Simulation summary

At the HSE06 hybrid DFT level, the zirconium titanium oxide Zr3TiO8 (Ia-3) (remark: without LO-TO splitting) shows a top zone-centre optical mode of 771 cm-1. According to r2SCAN meta-GGA, the magnesium tantalum nitride Mg2TaN3 (C2/m) (remark: has imaginary modes; without LO-TO splitting) has a top zone-centre optical mode of 731 cm-1. At the PET-OMat-S (machine-learned potential) level, Zn4CsP2As (P4/mmm) (remark: without LO-TO splitting) shows a top zone-centre optical mode of 306 cm-1. At the PET-MAD-S 1.6 (machine-learned potential) level, SrLaCuIn intermetallic (F-43m) (remark: without LO-TO splitting) shows a top zone-centre optical mode of 131 cm-1.